| compound | symmetry | theory | remark | result |
|---|---|---|---|---|
| fcc Ir | - | PBEsol | - | volume of the unit cell 56.32 Å³; number of atoms in the cell 4 |
| CaAl3Ge | Cm, no. 8 | PET-OMat-S (machine-learned potential) | doubtful | unit cell volume (10 atoms) 206.8 Å³ |
| SnO | Cmc2_1, no. 36 | rev-vdW-DF2 | - | cell volume V 287.7 Å³; number of formula units Z 8 |
| BiS3 | R3m, no. 160 | MACE-MPA-0 (machine-learned potential) | - | unit cell volume (hexagonal axes, Z = 3) 310.9 Å³ |
| Cd3F2Cl4 | I4/mmm | PET-MAD-S 1.6 (machine-learned potential) | - | unit cell volume (18 atoms) 491.4 Å³ |
| La3YAs4 | Cmmm, no. 65 | HSE06 | - | cell volume (16 atoms) 452.6 Å³ |
| BaSrZrSnO6 | F-43m, no. 216 | PBEsol | - | conventional cell volume (40 atoms) 561.2 Å³; volume per atom 14.03 Å³ |
| Lu2C3N6 | R-3c, no. 167 | CAM-B3LYP | - | volume of the conventional unit cell (hexagonal axes, Z = 6) 1021 Å³ |
| Ca2Ni3As | R-3m | PET-MAD-S 1.6 (machine-learned potential) | - | cell volume (hexagonal axes, Z = 3) 282.7 Å³ |
| CdHg2ZnTeS3 | Amm2, no. 38 | Stillinger-Weber (force field) | - | cell volume V 412.4 Å³; number of formula units Z 2 |
| Sr2NiUO6 | P21/c | r²SCAN+U+rVV10 | - | unit cell volume (20 atoms) 269.4 Å³ |
| Cs4ZrTe4 | P-1 | r²SCAN+rVV10 | - | cell volume 859.5 Å³; number of atoms in the cell 18 |
| AgGa5S8 | P-42m, no. 111 | r2SCAN | - | cell volume V (Z = 1) 305.5 Å³ |
| BaCa | Pm-3m, no. 221 | r²SCAN+rVV10 | - | conventional cell volume 106.9 Å³; number of formula units Z 1 |
| Cr3F7 | C2/m, no. 12 | r²SCAN+U | - | conventional cell volume 522.4 Å³; number of formula units Z 4 |
| PbPd2As2 | P4/nmm, no. 129 | PBE | - | unit-cell volume 203.7 Å³; number of formula units Z 2 |
| NbO2 | I4_1/amd, no. 141 | r²SCANh | - | unit cell volume 140.4 Å³; number of atoms in the cell 12 |
| MoNiSi | Pnma, no. 62 | r2SCAN | - | unit cell volume 150.6 Å³; number of atoms in the cell 12; volume per atom 12.55 Å³ |
| TaH2 | P6_3mc, no. 186 | PBEsol | - | cell volume 45.24 Å³; number of atoms in the cell 6; volume per atom 7.540 Å³ |
| BiScO3 | P4mm, no. 99 | PBEsol | - | cell volume V (5 atoms) 71.23 Å³ |
| CsGaO2 | Pbca | r2SCAN | - | volume of the conventional unit cell 1138 Å³; number of atoms in the cell 64 |
| Ga3PAs2 | Pm, no. 6 | r2SCAN | - | conventional cell volume (Z = 2) 262.4 Å³; volume per atom 21.87 Å³ |
| SiC2N4 | Pn-3m | r2SCAN | - | cell volume 293.1 Å³; number of atoms in the cell 14; volume per atom 20.93 Å³ |
| ScAgSe2 | R3m, no. 160 | PET-OMAD-S (machine-learned potential) | - | volume of the conventional unit cell (hexagonal axes, 12 atoms) 274.3 Å³ |
| sinoite (Si2N2O) | - | r2SCAN | - | unit cell volume 237.4 Å³; number of atoms in the cell 20; volume per atom 11.87 Å³ |
| Sn7C | P-43m, no. 215 | GFN1-xTB (tight binding) | - | unit cell volume 224.5 Å³; number of formula units Z 1 |
| FeMoPBi | P3m1 | PBEsol | - | conventional cell volume 64.73 Å³; number of formula units Z 1 |
| BaSrPCl | R3m, no. 160 | PET-MAD-S 1.6 (machine-learned potential) | - | unit cell volume (hexagonal axes) 393.9 Å³; number of atoms in the cell 12; volume per atom 32.82 Å³ |
| triclinic CaGe2O5 | - | r²SCAN+D3(BJ)-ATM | - | conventional cell volume (16 atoms) 180.3 Å³; volume per atom 11.27 Å³ |
| TiTaS | P4/nmm | r²SCAN+rVV10 | - | unit cell volume 100.1 Å³; number of formula units Z 2; volume per atom 16.68 Å³ |
| Au5In | P4/mmm, no. 123 | PBEsol | - | unit cell volume (Z = 1) 107.2 Å³; volume per atom 17.87 Å³ |
| CdZnS2 | Pmc2_1, no. 26 | MACE-MPA-0 (machine-learned potential) | - | unit cell volume (8 atoms) 184.4 Å³ |